At the PBE level, SnSi2Ge3 (space group I-4m2) shows a unit-cell volume of 292.3 Å³ and a number of formula units Z of 2.

According to PBEsol, Sc2BiSbS4 (space group C2) has a volume of the unit cell (Z = 2) of 374.8 Å³ and a volume per atom of 23.43 Å³.